Q: What does DFT-r2SCAN give for LaAu2Al5 [Immm]?
A: The E_above_hull is 68 meV/atom, the cohesive energy of the solid is 4.16 eV/atom, the density of states at the Fermi level is 0.32 per eV per atom, the bare linear specific-heat coefficient γ_b is 5.92 mJ/(mol K²), the crystallographic density D_x is 7.19 g/cm³ and the E_form (SOC) is -0.591 eV/atom.

Q: What does DFT-r2SCAN give for Mg3Pd [Pmmn]?
A: The E_above_hull is 46 meV/atom, the cohesive energy of the solid is 2.68 eV/atom, the density of states at the Fermi level is 0.38 per eV per atom, the bare linear specific-heat coefficient γ_b is 3.52 mJ/(mol K²) and the crystallographic density D_x is 4.09 g/cm³.

Q: What does DFT-r2SCAN give for La2Ni4GeAs3 [P-4m2]?
A: The E_above_hull is 23 meV/atom, the cohesive energy of the solid is 4.78 eV/atom, the density of states at the Fermi level is 0.53 per eV per atom, the bare linear specific-heat coefficient γ_b is 12.6 mJ/(mol K²) and the crystallographic density D_x is 7.93 g/cm³.

Task: estimate the DFT-r2SCAN result for Nb6VZn [I4/mmm].
Answer: E_above_hull 101 meV/atom, cohesive energy of the solid 5.55 eV/atom, density of states at the Fermi level 1.03 per eV per atom, bare linear specific-heat coefficient γ_b 19.36 mJ/(mol K²) and crystallographic density D_x 8.15 g/cm³

Task: estimate the DFT-r2SCAN result for La8Ag2Al [C2/m].
Answer: E_above_hull 40 meV/atom, cohesive energy of the solid 3.86 eV/atom, density of states at the Fermi level 0.98 per eV per atom, bare linear specific-heat coefficient γ_b 25.4 mJ/(mol K²) and crystallographic density D_x 6.36 g/cm³

Q: What does DFT-r2SCAN give for Ca2Ir3In5 [Cmc21]?
A: The E_above_hull is 43 meV/atom, the cohesive energy of the solid is 4.21 eV/atom, the density of states at the Fermi level is 0.44 per eV per atom, the bare linear specific-heat coefficient γ_b is 10.3 mJ/(mol K²), the crystallographic density D_x is 9.52 g/cm³ and the E_form (SOC) is -0.439 eV/atom.

Q: What does DFT-r2SCAN give for Sc4AuSnN [Cmcm]?
A: The E_above_hull is 85 meV/atom, the cohesive energy of the solid is 5.04 eV/atom, the density of states at the Fermi level is 0.55 per eV per atom, the bare linear specific-heat coefficient γ_b is 9.10 mJ/(mol K²), the crystallographic density D_x is 6.19 g/cm³ and the E_form (SOC) is -1.115 eV/atom.

Task: estimate the DFT-r2SCAN result for La3PdZn3 [Imm2].
Answer: E_above_hull 37 meV/atom, cohesive energy of the solid 3.37 eV/atom, density of states at the Fermi level 0.97 per eV per atom, bare linear specific-heat coefficient γ_b 15.96 mJ/(mol K²) and crystallographic density D_x 6.77 g/cm³

Task: estimate the DFT-r2SCAN result for Zr4CoCu [P4/mmm].
Answer: E_above_hull 13 meV/atom, cohesive energy of the solid 5.39 eV/atom, density of states at the Fermi level 0.61 per eV per atom, bare linear specific-heat coefficient γ_b 8.58 mJ/(mol K²) and crystallographic density D_x 7.09 g/cm³

Task: estimate the DFT-r2SCAN result for TiV5Cr6 [Immm].
Answer: E_above_hull 44 meV/atom, cohesive energy of the solid 4.04 eV/atom, density of states at the Fermi level 0.99 per eV per atom, bare linear specific-heat coefficient γ_b 28.0 mJ/(mol K²) and crystallographic density D_x 6.43 g/cm³

Q: What does DFT-r2SCAN give for Cu5AuGe2 [I4/mmm]?
A: The E_above_hull is 109 meV/atom, the cohesive energy of the solid is 3.74 eV/atom, the density of states at the Fermi level is 0.31 per eV per atom, the bare linear specific-heat coefficient γ_b is 5.76 mJ/(mol K²), the crystallographic density D_x is 10.22 g/cm³ and the E_form (SOC) is 0.083 eV/atom.

Task: estimate the DFT-r2SCAN result for Hf6Zn6N [Fd-3m].
Answer: E_above_hull 0.0 meV/atom, cohesive energy of the solid 4.54 eV/atom, density of states at the Fermi level 0.80 per eV per atom, bare linear specific-heat coefficient γ_b 24.6 mJ/(mol K²), crystallographic density D_x 11.64 g/cm³ and E_form (SOC) -0.553 eV/atom

Q: What does DFT-r2SCAN give for Rh2In5 [C2/m]?
A: The E_above_hull is 57 meV/atom, the cohesive energy of the solid is 3.62 eV/atom, the density of states at the Fermi level is 0.28 per eV per atom, the bare linear specific-heat coefficient γ_b is 4.62 mJ/(mol K²) and the crystallographic density D_x is 9.10 g/cm³.

Task: estimate the DFT-r2SCAN result for GdNi2Si2 [I4/mmm].
Answer: E_above_hull 0.0 meV/atom, cohesive energy of the solid 5.37 eV/atom, density of states at the Fermi level 0.64 per eV per atom, bare linear specific-heat coefficient γ_b 7.60 mJ/(mol K²) and crystallographic density D_x 7.32 g/cm³

Task: estimate the DFT-r2SCAN result for Co3Ge [Fm-3m].
Answer: E_above_hull 34 meV/atom, cohesive energy of the solid 4.53 eV/atom, density of states at the Fermi level 0.74 per eV per atom, bare linear specific-heat coefficient γ_b 6.96 mJ/(mol K²) and crystallographic density D_x 9.18 g/cm³

Task: estimate the DFT-r2SCAN result for Ni4Rh [I4/mmm].
Answer: E_above_hull 30 meV/atom, cohesive energy of the solid 4.78 eV/atom, density of states at the Fermi level 1.11 per eV per atom, bare linear specific-heat coefficient γ_b 13.10 mJ/(mol K²) and crystallographic density D_x 9.90 g/cm³